DFT-r2SCAN gives Li4Se4Sn [Pnma] a distance to the convex hull of 0.0 meV atom⁻¹, a cohesive energy (E_coh) of 3.31 eV per atom, a crystallographic density D_x of 3.71 g cm⁻³ and an E_form (SOC) of -1.118 eV per atom. As measured, it has a density of 3.791 g/cm³ (orthorhombic, single crystal, calculated from X-ray cell).

r²SCAN+U+rVV10 gives NH4CoPO4·H2O [Pnma] a distance to the convex hull of 0.0 meV atom⁻¹ and a crystallographic density D_x of 2.72 g cm⁻³. In the lab, NH4CoPO4(H2O) (orthorhombic, Pmn21) shows a density of 2.66 g/cm³.